Task: estimate the HSE06 result for Na₃LuBr₆ (space group R3) (lattice parameters set to Na₃LuCl₆ values).
Answer: calculated smallest direct gap 6.107 eV

Task: estimate the r2SCAN result for Mg₇S₂Se₃Te₂ (space group R3m).
Answer: volume 27 Å³/atom

Task: estimate the r2SCAN result for CaMn₂B₂C (space group I4/mmm).
Answer: largest atomic moment 3.30 μB, magnetisation 0.00 T, size of the spin polarisation at Fermi level 0.00 % and lead of parallel spins over the best other order -66.1 meV per magnetic atom

Task: estimate the r2SCAN+rVV10 with HSE06 band edges result for Se-site N in ordered ZnTe₀.₇₅Se₀.₂₅ (space group P-43m) (Δμ at the growth limit of lowest defect ΔHf).
Answer: formation energy with Fermi level in mid gap 1.56 eV

Task: estimate the r2SCAN result for CrIr3 (space group Pm-3m) (+0.75% biaxial strain in the (110) plane).
Answer: lowest optical phonon at the zone centre (negative if imaginary) 122.8 cm⁻¹

Q: What does r2SCAN give for Sc₃In₅ (space group Cmmm)?
A: The elastic constant (C11) is 111 GPa, the elastic constant (C12) is 53.8 GPa, the elastic constant (C13) is 46.9 GPa, the elastic constant (C22) is 117 GPa, the elastic constant (C23) is 42.0 GPa and the elastic constant (C33) is 115 GPa.

Task: estimate the r2SCAN result for NaFeAs (space group P4/nmm).
Answer: mean on site force constant (Na) 37 N/m, mean on site force constant (Fe) 121 N/m and mean on site force constant (As) 126 N/m

Q: What does r2SCAN+rVV10 give for fluorite CaF₂(110) covered by tetragonal PbTiO₃(100)?
A: The work of separation is 1.33 J/m², the shortest distance across is 2.09 Å and the interface dipole is 1.09 eV.

Task: estimate the HSE06+SOC result for p-type carriers in SrB₂S₄ (space group P2₁/c).
Answer: Seebeck coefficient at 600 K (doping 1e+18 per cm³) 705 μV/K, Seebeck coefficient at 600 K (doping 1e+19 per cm³) 506 μV/K, Seebeck coefficient at 600 K (doping 1e+20 per cm³) 308 μV/K and Seebeck coefficient at 600 K (doping 1e+21 per cm³) 106 μV/K

Q: What does r2SCAN give for amorphous tungsten-nickel (74 at.% W and 26 at.% Ni) (remark: a learned potential made the glass)?
A: The harmonic heat capacity (500 K) is 0.162 J/(g K) and the harmonic heat capacity (600 K) is 0.163 J/(g K).

Q: What does r2SCAN give for Ti₈Ge₂Sb (space group C2/m)?
A: The quadrupole coupling size (Sb) is 94.6 MHz and the highest NQR line (Sb) is 28.0 MHz.

Task: estimate the r2SCAN result for Sr₂Mn₃Bi₂O₂ (space group I4/mmm).
Answer: log moment slope with log volume 0.31 and hydrostatic bulk modulus 52.8 GPa